Computed values

Mg6NPSb2 in Fm-3m, cubic; GAM; cell volume: 790.5 Å³; number of atoms in the cell: 40